## La3Rh2Ga3 [#12]
DFT-r2SCAN results
cell volume V (Z = 2): 377.8 Å³

## Hf2OCl5 [I4/mmm]
SevenNet-l3i5 (machine-learned potential) results
cell volume V (Z = 2): 447.8 Å³

## TiWCN [#160]
DFT (LDA) results
cell volume V (hexagonal axes): 116.9 Å³
number of atoms in the cell: 12
volume per atom: 9.744 Å³

## Mg2Zn2S3Te [R3m]
DFT-HSE06 results
cell volume V (hexagonal axes, 24 atoms): 566.8 Å³

## SrMoWS6 [C2/m]
DFT-PBEsol results
cell volume V (Z = 4): 825.3 Å³

## 2H-WSe2 [P63/mmc]
SevenNet-l3i5+D3(BJ) (machine-learned potential) results
cell volume V: 119.9 Å³
number of atoms in the cell: 6
volume per atom: 19.99 Å³

## CaAg2SnSe4 [I-4]
DFT-r2SCAN results
cell volume V (Z = 2): 473.5 Å³
volume per atom: 29.59 Å³

## HfSiC2 [#186]
SevenNet-0 (machine-learned potential) results
cell volume V (8 atoms): 104.1 Å³

## LiIrTe2 [P63/mmc]
MACE-MPA-0+D3(BJ) (machine-learned potential) results
cell volume V: 180.5 Å³
number of formula units Z: 2

## Ni3Pd [Cmmm]
DFT-PBE results
cell volume V: 98.81 Å³
number of atoms in the cell: 8

## zinc-blende aluminium nitride
PBE+D3 results
cell volume V: 83.75 Å³
number of atoms in the cell: 8

## Zr3TaC4 [#221]
DFT (LDA) results
cell volume V (Z = 1): 95.84 Å³
volume per atom: 11.98 Å³

## AlIn2GaPAs3 [#8]
DFT-r2SCAN results
cell volume V: 796.4 Å³
number of formula units Z: 4
volume per atom: 24.89 Å³

## Cu4Au5Ga [#123]
DFT-r2SCAN results
cell volume V: 149.4 Å³
number of atoms in the cell: 10

## RbK3Lu3HfO7N [#31]
DFT-r2SCAN results
cell volume V: 490.9 Å³
number of atoms in the cell: 32
volume per atom: 15.34 Å³

## K2NiF4 [I4/mmm]
r2SCAN+U results
cell volume V: 209.6 Å³
number of formula units Z: 2
volume per atom: 14.97 Å³

## Ru7C [#4]
DFT-r2SCAN results
cell volume V (16 atoms): 204.6 Å³
volume per atom: 12.79 Å³

## Tl2NpO2F4 [#12]
r2SCAN+U results
cell volume V (18 atoms): 321.1 Å³

## In2PAs [#115]
DFT-PBE results
cell volume V: 112.1 Å³
number of atoms in the cell: 4

## HgMnCl6 [#12]
rev-vdW-DF2 results
cell volume V (Z = 2): 380.6 Å³

## AgAlTeSe [#6]
DFT-r2SCAN results
cell volume V: 223.5 Å³
number of atoms in the cell: 8
volume per atom: 27.93 Å³

## Ti2InN [#160]
SG4 results
cell volume V (hexagonal axes, Z = 3): 168.5 Å³

## monoclinic diarsenic tritelluride
PBE+D3(BJ) results
cell volume V (20 atoms): 544.0 Å³

## ScCuSe2 [#12]
PET-OMAD-S (machine-learned potential) results
cell volume V (16 atoms): 319.2 Å³